DFT results

PBEsol predicts that LaScGe [I4/mmm] has a unit-cell volume of 297.6 Å³, a number of atoms in the cell of 12 and a volume per atom of 24.80 Å³.

r2SCAN gives Mn9Fe4Ga11 [Cmmm] a unit-cell volume (Z = 2) of 670.6 Å³.

r2SCAN predicts that LaCdGa2Al4 [P4/mmm] has a unit-cell volume of 164.3 Å³ and a number of formula units Z of 1.

r2SCAN gives Nb2Fe2BiSb [Pm] a unit-cell volume of 428.9 Å³ and a number of atoms in the cell of 24.